Simulation summary

Formula, Space group, Case, Theory, Lattice thermal conductivity (a) [W/(m K)], Lattice thermal conductivity (b) [W/(m K)], Lattice thermal conductivity (c) [W/(m K)]
wurtzite GaSb, P63mc, at 600 K, r2SCAN+rVV10, 13, 13, 11